Simulation summary

Crystal & Symmetry & Method & Result \\
\hline
ZnTeO4 & P4/m & DFT (PBEsol) & unit cell volume (24 atoms) 336.7 Å³ \\
ZnTa$_4$C$_2$S & P-6m2 & HSE06 hybrid DFT & conventional cell volume (8 atoms) 110.8 Å³ \\
C2H8IN & C2/m & HSE06+D3(BJ) & unit-cell volume 531.0 Å³; number of atoms in the cell 48 \\
FeCo2NiN & P4/mmm & DFT (PBEsol) & cell volume V 49.82 Å³; number of formula units Z 1; volume per atom 9.964 Å³ \\